Formula & Space group & Case & Functional & Remark & Result \\
\hline
ThCd2 & P6/mmm & (11-20) surface, 7.5 Å film & r2SCAN & doubtful & N(E) within ~0.2 eV of E$_{F}$ 1.042 states/eV per atom \\
tetragonal ordered Mg$_{0.25}$Zn$_{0.75}$S & I-42m & point defect S$_\text{Zn}$, 4d site at (0, 0.5, 0.25) & r2SCAN with HSE06 band edges & further charges may be stable & unpaired electron number in the q = +2 state 0.00; unpaired electron number in the q = +1 state 1; unpaired electron number in the q = 0 state 0.00; unpaired electron number in the q = -1 state 1; unpaired electron number in the q = -2 state 0.00 \\
tetragonal Fr$_{2}$NpO$_{4}$ & I4/mmm & - & r2SCAN & - & E$_{form}$ -2.64 eV/atom \\
CuSiF6·4H2O & P21/c & (111) surface, ending in F over 2 H & r2SCAN+rVV10 & - & site-projected magnetic moment of the outermost Cu atoms 0.74 μB \\
Ba2YInSe5 & Cmc21 & (100) surface, ending in Ba2YInSe5 over Ba2YInSe5, from the bulk band edges & r2SCAN+rVV10 & - & CBM depth below vacuum 3.52 eV \\
tetragonal TaCu$_{3}$Zn$_{2}$ & P4/mmm & neutral point defect Cu$_\text{Ta}$, periodic cell with 24 atoms & PBEsol & - & N(E) within ~0.4 eV of E$_{F}$ 0.423 states/eV per atom \\
BAs(110) [F-43m] covered by SnO$_{2}$(110) [P4$_{2}$/mnm] & - & - & r2SCAN+rVV10 with HSE06 band edges & - & VBO (SnO$_{2}$ − BAs) -2.74 eV; CBO (SnO$_{2}$ − BAs) -1.65 eV \\
tetragonal RaLa$_{24}$As$_{23}$ & P4/nnc & - & r2SCAN+rVV10 & - & magnetization M 0.00 μB per atom \\